DFT results

LiTlCuF6 (No. 15) / r²SCAN+U / electron occupation of the 2p subshell per fluorine atom 5.7 / F 2p-band center vs. VBM (occupied states) -2.97 eV
MgHfPt2Bi2 (No. 122) / DFT-r2SCAN / bulk modulus K 108 GPa
Al50N50 glass, S_N, avg. over sites / DFT-HSE06 (remark: this method failed its lab check in oxides; a learned potential made the glass; the carrier often lies away from the defect) / (2+/+) level relative to the valence band maximum 0.19 eV / (2+/+) level's depth below the conduction band minimum 3.33 eV / (+/0) level relative to the valence band maximum 2.94 eV / (+/0) level's depth below the conduction band minimum 0.58 eV / (0/-) level relative to the valence band maximum 2.89 eV / (0/-) level's depth below the conduction band minimum 0.63 eV
GaIn3N4 (No. 31) / DFT-HSE06 / calculated E_gap 1.2 eV
Sc3Cu2In (P4/mmm) / r²SCAN+SOC / D(E) averaged from about 0.4 eV below to about 0.4 eV above EF 0.732 states/eV per atom
AgMn2GaTe4 (I-42m) / PBEsol+SOC / largest local magnetic moment (spin contribution) 4.139 μB / maximum absolute local orbital moment 0.031 μB
YScRhPt (No. 99) / DFT-r2SCAN / DOS at the Fermi level 0.50 per eV per atom
BaYbAsBr (No. 160) / DFT-HSE06 / calculated E_gap 1.1 eV
Ca4HfAs4 (No. 8) / DFT-r2SCAN / volume per atom 26 Å³ per atom
GdTe2 (P4/nmm), (001) surface, ending in Te over Gd / r²SCAN+rVV10 / tensile surface stress τ averaged over in-plane directions 2.0 N/m
SrCo4O8 (C2/m), at 600 K / r²SCAN+U / cutoff frequency for 50% of the phonon heat transport 180 cm⁻¹ / cutoff frequency for 90% of the phonon heat transport 358 cm⁻¹
PrScGe (No. 139) / DFT-r2SCAN (remark: metallic, and in good metals electrons carry most of the heat) / Pugh ratio (K/G) 1.47 / compressional wave velocity 4.83 km/s / vt 2.88 km/s / vm 3.19 km/s / θ_Debye 324 K / minimal lattice thermal conductivity (k_min) 0.69 W m-1 K-1
Rb2NaBAs2 (No. 12) / r²SCAN+rVV10 shifted to the HSE06 gap / nb(589 nm) 2.14 / index of refraction at 589 nm almost perpendicular to the ab-plane 2.70 / 589 nm refractive index along an indicatrix axis inclined at 7° to a 2.87
monoclinic lithium boron nitride, Co_Li, 4e position (0.24, 0.21, 0.31), grown under conditions most conducive to this defect / r²SCAN with HSE06 band edges / E_f(q = +2, EF = E_VBM) -0.61 eV / E_f(q = 0, EF = E_VBM) 2.27 eV / E_f(q = -1, EF = E_VBM) 5.67 eV / E_f(q = -2, EF = E_VBM) 9.73 eV
fcc Au(111) on top of spinel MgSc2S4(110) / r²SCAN+rVV10 (remark: this method failed a lab check: work of separation) / interface separation energy 0.805 J/m2
La2MnIr3Si4 (No. 115), V_Ir (q = 0) (4-fold site), 30-atom cell, μi = μi(pure element) / DFT-r2SCAN / defect formation energy 2.5 eV
LaCuSbO (P4/nmm) / DFT-r2SCAN / CIELAB lightness L* 55 / CIELAB a* -3 / yellowness (b*) -18 / CIELAB chroma C* 18
TaRhAu2 (No. 51) / DFT-r2SCAN / interband ε2 at 0.5 eV 54 / interband ε2 at 0.75 eV 42 / interband ε2 at 1 eV 37 / interband ε2 at 1.25 eV 38 / interband ε2 at 1.5 eV 30 / interband ε2 at 2 eV 21
C3H6N4O3 (No. 15) / r²SCAN+rVV10 / electron band mass 6.00 m₀
Ti4AuGaC2 (No. 187) / SevenNet-0 (machine-learned potential) / volume per atom 14 Å³ per atom
tetragonal WO3(001) on top of α-CdP2(100) / r²SCAN+rVV10 / interface separation energy 0.56 J/m2 / shortest distance across the interface 2.24 Å / interface dipole potential 1.57 eV
LaIr2Ge (I41/amd) / DFT-r2SCAN / Ge quadrupolar coupling magnitude 22.7 MHz / position of the highest-frequency peak in the germanium NQR spectrum 3.76 MHz
La6CoIrSn2 (No. 12) / DFT-r2SCAN / 5d-projected local density of states at the Fermi level per eV per lanthanum atom 0.67 / 4f-projected local density of states at the Fermi level per eV per lanthanum atom 0.080 / 3d-projected local density of states at the Fermi level per eV per cobalt atom 0.22 / 5d-projected local density of states at the Fermi level per eV per iridium atom 0.11 / 5s-projected local density of states at the Fermi level per eV per tin atom 0.013 / 5p-projected local density of states at the Fermi level per eV per tin atom 0.17
Nb5Si2Sb (I4/mcm) / DFT-r2SCAN / 4d-projected local density of states at the Fermi level per eV per niobium atom 0.70 / 3p-projected local density of states at the Fermi level per eV per silicon atom 0.082 / 5s-projected local density of states at the Fermi level per eV per antimony atom 0.010 / 5p-projected local density of states at the Fermi level per eV per antimony atom 0.069